| Formula | Space group | Method | Remark | Highest phonon wavenumber at q = 0 (without LO–TO splitting) [cm⁻¹] |
|---|---|---|---|---|
| LiAgTa$_2$O$_6$ | R3, rhombohedral | DFT (r2SCAN) | without LO-TO splitting | 921 |
| Ba5Mg | Cmmm | HISS | without LO-TO splitting | 122 |
| SrMoSiO$_5$ | C2/c, monoclinic | r2SCAN+U | without LO-TO splitting | 900 |
| A15 Zr3Au | Pm-3n | DFT (r2SCAN) | without LO-TO splitting | 234 |
| half-Heusler CuMgBi | - | DFT (r2SCAN) | without LO-TO splitting | 190 |
| Ca$_2$GeSe$_4$ | P2$_1$/m, monoclinic | PET-OMAD-S (machine-learned potential) | without LO-TO splitting | 299 |
| AgCd$_2$GaSe$_4$ | Pm, monoclinic | r2SCAN+rVV10 | has imaginary modes; without LO-TO splitting | 258 |
| AgSi2BO6 | C2/c | DFT (r2SCAN) | without LO-TO splitting | 1172 |